Computed values

With HSEsol+SOC, we obtain for the (100) surface of tetragonal Cs₂GeF₂Cl₄ (I4/mmm, no. 139) (film thickness 10.5 Å) a conduction band minimum below the vacuum level of 3.0 eV.